Computed values

chalcopyrite cadmium tin phosphide | derived from G0W0@r2SCAN (with r2SCAN's spin-orbit coupling added) | calculated absolute difference between the G0W0+SOC band gap and 1.7 eV: 0.53 eV
MgIn2SnP4 (space group P-42m, No. 111) | derived from G0W0@r2SCAN (with r2SCAN's spin-orbit coupling added) | calculated absolute difference between the G0W0+SOC band gap and 1.7 eV: 0.12 eV